{"formula": "VAlB4", "sg": "Cmcm", "case": "interstitial H", "xc": "r2SCAN", "ΔM_tot of the cell on adding one H atom [μ_B]": 0.16}
{"formula": "Rh4Si5", "sg": "P21/m", "case": "interstitial H", "xc": "revTPSS", "ΔM_tot of the cell on adding one H atom [μ_B]": 0.00}